Calculated properties

- TiNbN2 in P3m1: DFT (LDA) electronic density of states at the Fermi level N(E<sub>F</sub>) 0.679 states/eV per atom, average v<sub>F</sub> 3.071 10⁵ m/s
- DyRh2Sn in I4/mmm: PBEsol, quasi-harmonic to first order PBEsol coefficient of linear thermal expansion (CLTE) at room temperature, averaged over the three axes 11.3 ppm/°C, PBEsol mean coefficient of linear thermal expansion (CLTE) between 300 and 1000 K 11.7 ppm/°C, thermodynamic Gruneisen parameter γ<sub>th</sub> from PBEsol at room temperature 2.26, (∂P/∂T)_V at room temperature from PBEsol 5.21 MPa/K
- MoSeTe in R3m, sheet, 1 layer: DFT (LDA) cleaving energy 0.32 J m⁻²
- Ba<sub>2</sub>O<sub>6</sub>PoTi in Fm-3m: r2SCAN+rVV10 mean atomic volume 14.6 Å^3/atom
- Au<sub>2</sub>Ba<sub>3</sub>Mg<sub>2</sub>Te<sub>2</sub> in R-3m, wavelength: 450, thickness: 10: r2SCAN+rVV10 smallest principal plasma frequency ħω_p 0.17 eV, width of the transparency window above the lowest plasmon 0.00 eV, optical reflectivity at a wavelength of 450 nm 38 %, plasmonic quality factor −ε<sub>1</sub>/ε<sub>2</sub> at 450 nm 0.16, L* value 70, CIELAB red–green component -14
- As<sub>2</sub>CeLi<sub>3</sub> in P-3m1: DFT (r2SCAN) (remark: the magnetic order is undecided) maximum atomic magnetic moment μ<sub>max</sub> 1.01 Bohr magnetons, volume magnetization μ<sub>0M</sub> 0.00 T
- CdTeMoO6 in #113, under biaxial strain of +2.4% in the (001) plane, other dimensions fixed: HSE06@PBE (remark: doubtful: the step to a band edge, which was taken from another method's bands, may not hold here) theoretical E<sub>gap</sub> 4.65 eV [lab value: unstrained CdTeMoO6 (tetragonal, P-421m): band gap = 3.59 eV]
- Cd<sub>3</sub>In<sub>2</sub>S<sub>6</sub> in R3: HSEsol net magnetization 0.00 μ_B/atom
- ordered Cs<sub>0.75</sub>K<sub>0.25</sub>F in Pm-3m: DFT-PBEsol density 4.274 g/cm3, average distance from each atom to its closest neighbor 2.922 Å, length of lattice vector a 5.845 Å, average bond length from Cs to its 6 closest atoms 2.922 Å, average bond length from K to its 6 closest atoms 2.922 Å
- Li3SCl in P63mc, start: r²SCAN: GW (G0W0@r2SCAN) theoretical E<sub>gap</sub> 6.35 eV
- BiCuS2 in Pnma: r2SCAN+D4 density 6.46 g/cm3, energy relative to competing phases -4 meV/atom [lab value: density = 6.38 g/cm³ (emplectite, 298 K, specific gravity)]
- thallium chloride in Cmcm: derived from a calculation of masses (PBEsol's bands fitted to HSE06's, with spin-orbit coupling) limited electron m*<sub>DOS</sub> (HSE06) 0.56 m₀